First-principles data

Crystal, Space group, Functional, Result
Zr₃NbCN₃, "Amm2, no. 38", PBEsol, unit cell volume (Z = 2) 186.7 Å³; volume per atom 11.67 Å³
MnPt₂Sb (manganese platinum antimonide), "I4/mmm, no. 139", PBEsol, volume of the conventional unit cell (8 atoms) 128.8 Å³; volume per atom 16.10 Å³
Ga₂CO, "P3m1, no. 156", PBEsol, unit cell volume (4 atoms) 49.31 Å³
YSc2InN4, I-4m2, LDA, unit cell volume (16 atoms) 194.2 Å³; volume per atom 12.14 Å³
TlAlGeSiO₆, "I4₁/a, no. 88", r2SCAN, volume of the unit cell 2523 Å³; number of atoms in the cell 160; volume per atom 15.77 Å³
TiTa₂W₃ intermetallic, "P2/m, no. 10", PBE, unit-cell volume (Z = 1) 100.4 Å³
In₂GaBN₄, "R3m, no. 160", r2SCAN, "unit cell volume (hexagonal axes, 24 atoms) 291.9 Å³"
Cd4HgS3Se2, Imm2, LDA, volume of the conventional unit cell 514.8 Å³; number of formula units Z 2; volume per atom 25.74 Å³
Ti₇N₈ (titanium nitride), "Cmmm, no. 65", r2SCAN, volume of the conventional unit cell (Z = 2) 299.4 Å³
Ag₂HfIn intermetallic, "Fm3̄m, no. 225", r2SCAN, cell volume (Z = 4) 303.8 Å³
LaScTa2O8, C2, PBEsol, conventional cell volume 293.4 Å³; number of atoms in the cell 24
K₂Ag₂F₉ (potassium silver fluoride), "C2/m, no. 12", r2SCAN, cell volume 451.9 Å³; number of formula units Z 2